Simulation summary

Within DFT-r2SCAN, K3Cu2O4 (Cmcm) is found to have a hull distance of 0.0 meV atom⁻¹, a cohesive energy per atom of 3.63 eV/atom and a density ρ of 3.46 g cm⁻³.
Within r²SCAN+rVV10, NaGa2I3 (I4/mmm) is found to have a hull distance of 96 meV atom⁻¹, a cohesive energy per atom of 2.59 eV/atom, a density ρ of 4.43 g cm⁻³ and a spin-orbit-corrected formation energy per atom of -0.653 eV/atom.
Within r²SCAN+rVV10, PmHBr2 (R3m) (remark: 4f levels left out) is found to have a hull distance of 0.0 meV atom⁻¹ and a density ρ of 5.38 g cm⁻³.
Within r²SCAN+rVV10, Li2YInBr6 (R3) is found to have a hull distance of 42 meV atom⁻¹, a cohesive energy per atom of 3.57 eV/atom and a density ρ of 4.04 g cm⁻³.